We ran DFT-HSE06 on Sn in place of Si at the interface of C54-TiSi2(311) on Si(111) (1.3×10¹⁴ per cm²) (remark: the contact is strongly strained; an idealized interface; the same calculation in r2SCAN failed its lab check) and found that its segregation energy (from the interior of Si) is -0.48 eV, its segregation energy (from the interior of C54-TiSi2) is -0.82 eV and its partition energy (inside C54-TiSi2 less inside Si) is 0.34 eV.
We ran DFT-r2SCAN on Li3MgSi4 in C2 and found that its logarithmic mean energy of the phonons that couple is 17.4 meV, its London penetration depth without defects in r2SCAN is 77 nm, its coherence length without defects in r2SCAN is 111 nm, its spread of the superconducting gap over the Fermi surface in r2SCAN is 36 % and its product of λ and the phonons' mean square energy in r2SCAN is 397 meV².